Calculated properties

| Formula | Symmetry | Case | Method | Remark | Result | measured |
|---|---|---|---|---|---|---|
| stannite CZGeSe | - | - | r2SCAN+rVV10 | - | ρ_calc 5.62 g/cm3; decomposition energy ΔEd (compound minus competing phases) 9 meV per atom; E_coh 3.52 eV per atom | density 5.52 g/cm³ (stannite, X-ray) |
| junction between ZnO and Zn0.875Cd0.125O, pseudomorphic on Cd0.25Zn0.75O(0001) | - | - | HSE06+SOC | - | CBO (Zn0.875Cd0.125O − ZnO) -0.240 eV; calculated energy gap of ZnO 2.47 eV; calculated energy gap of Zn0.875Cd0.125O 2.16 eV | - |
| WO(PO4) | Pna21 | - | r2SCAN+U | - | total magnetic moment per atom 0.1 μB/atom | - |
| La3MgO | Pm-3m | - | r2SCAN+rVV10 | - | G 34.8 GPa; Young's modulus of elasticity 87.6 GPa; Poisson's ratio ν 0.26; ρ_calc 5.72 g/cm3; bulk modulus 60.3 GPa; Ranganathan–Ostoja-Starzewski anisotropy index 0.00 | - |
| Pd2HfIn | P4/mmm | - | r²SCAN | - | width of the hyperbolic region 0.00 eV; average interband dielectric loss factor ε″ over the 800–2500 nm band 29 | - |
| ZrTaC2 | R-3m | - | r²SCAN | - | average on-site force constant of Zr 273 N/m; average on-site force constant of Ta 237 N/m; average on-site force constant of C 232 N/m | - |
| Y2Cu2O2TeS | P4mm | - | r²SCAN | - | phonon free energy Fph(50 K) 39 meV per atom; phonon free energy Fph(100 K) 35 meV per atom; phonon free energy Fph(200 K) 17 meV per atom; phonon free energy Fph(298 K) -11 meV per atom; phonon free energy Fph(600 K) -138 meV per atom; phonon free energy Fph(1000 K) -365 meV per atom | - |
| Hf7AuC5 | Cmcm | - | r²SCAN | - | maximum ρλ over the transport axes 55.8 ×10⁻¹⁶ Ω m² | - |
| Bi2O2Se(101)/SnSe2(0001) heterojunction | - | - | r2SCAN+rVV10 with HSE06 band edges | - | VBO (Bi2O2Se − SnSe2) 0.732 eV | - |
| Ti5C4O | C2/m | - | r²SCAN | - | G 192 GPa; Young's modulus of elasticity 460 GPa; Poisson's ratio ν 0.20; ρ_calc 5.01 g/cm3; bulk modulus 255 GPa; Ranganathan–Ostoja-Starzewski anisotropy index 0.00 | - |
| SrNiPdGe2 | I-4m2 | - | r²SCAN | - | principal EFG component Vzz at the Sr site -2.01 ×10²¹ V/m²; electric field gradient asymmetry η at the strontium nucleus 0.00; absolute value of the nuclear quadrupole coupling constant of strontium 14.8 MHz; highest NQR transition frequency for Sr 2.47 MHz; principal EFG component Vzz at the Ni site -0.11 ×10²¹ V/m²; electric field gradient asymmetry η at the nickel nucleus 0.00 | - |
| RbSnH | P2_1/m | - | r2SCAN+rVV10 | - | m*e (∥ layers) 0.15 m0; density-of-states mass of conduction electrons 0.57 m0; effective density of states at the conduction band edge at 300 K 1.1e+19 cm⁻³; E_CB2 − E_CB1 1.07 eV; effective mass of holes 1.0 m0; effective mass of holes within the layers 2.4 m0 | - |
| TaN(10-11) [P-6m2] on a MoB2(10-14) substrate | - | - | r2SCAN+rVV10 | - | W_sep 4.82 J/m²; shortest nearest-neighbor distance across the interface 2.22 Å; contact potential difference Φ(TaN) − Φ(MoB2) -0.831 eV | - |
| ScMg4Zn5 | P4/mmm | - | r²SCAN | - | bulk modulus 61.0 GPa | - |
| BaCeAuSe3 | Cmcm | - | r2SCAN+rVV10 | - | total magnetic moment per atom 0.0 μB/atom | - |
| Fm-3m SrSe(100) on P-4m2 InGaSb2(001) [zincblende (100)] | - | - | r2SCAN+rVV10 with HSE06 band edges | - | VBO (SrSe − InGaSb2) -2.04 eV; CBO (SrSe − InGaSb2) 0.783 eV | - |
| PbGa2O5 | P2_1/c | - | HSE | - | ΔEf -1.4 eV per atom | - |
| YCuSn2 | P4/nmm | - | r²SCAN | - | mean atomic volume 22 Å³ per atom | - |
| Ag2MnF6 | C2/m | - | r2SCAN+U | - | valence band effective density of states Nv at 300 K 2.1e+20 cm⁻³; energy separation to the next valence band of the same spin 0.11 eV; energy offset to the valence-band maximum of the other spin channel 0.11 eV | - |
| LuPdGa | Pnma | - | r²SCAN | metallic, and in good metals electrons carry most of the heat | B/G 3.53; longitudinal sound velocity 3.85 km s⁻¹; transverse speed of sound 1.75 km s⁻¹; average acoustic velocity 1.97 km s⁻¹; Debye temp. 221 K; minimum lattice thermal conductivity 0.58 W m⁻¹ K⁻¹ | - |
| Zr2V3Fe | R-3m | - | r²SCAN | - | width of the hyperbolic region 0.00 eV; average interband dielectric loss factor ε″ over the 800–2500 nm band 49 | - |
| LiFeSn2O6 | R3 | 120-degree spiral spin configuration | PBEsol+U | - | total magnetic moment per atom 0.0 μB/atom | - |
| Ge2SiC | Pmm2 | (001) in-plane biaxial strain of +1.5% | r²SCAN | doubtful: the k-mesh, or the interpolation on it, may be too coarse | cell parameter a 3.246 Å; cell parameter along the b axis 3.823 Å; c-axis length 5.236 Å; ρ_calc 4.737 g/cm3; average nearest-neighbor distance 2.082 Å; shortest Si–neighbor distance in the first coordination shell 1.913 Å | - |
| La2CuAl3 | P6/mmm | (20-21)-oriented surface | r²SCAN | - | work function φ 3.4 eV | - |